DFT results

1. MgCdZnHgTe4 (Pmm2): r2SCAN reciprocal of the direction-averaged inverse hole effective mass 0.250 mₑ, isotropic shear modulus μ (Hill approximation) 15.88 GPa, polycrystalline Young's modulus (Hill) 42.28 GPa, ν$_{VRH}$ 0.331, speed of sound (longitudinal, polycrystalline) 3.314 km/s
2. PbMgSSe (R-3m): PBEsol reciprocal of the direction-averaged inverse hole effective mass 0.256 mₑ
3. B$_{3}$O$_{15}$P$_{3}$PbSr$_{2}$ (C2, #5): PBEsol (remark: doubtful) reciprocal of the direction-averaged inverse hole effective mass 1.625 mₑ
4. Cs2TaOBrCl4 (I4mm): r2SCAN reciprocal of the direction-averaged inverse hole effective mass 1.402 mₑ, largest normal-mode wavenumber at the simulation cell's Brillouin-zone center 930.4 cm^-1, ΔE$_{mix}$ vs. I4mm Cs$_{2}$TaOCl$_{5}$ and I4mm Cs$_{2}$TaOBr$_{5}$ -1.631 meV atom⁻¹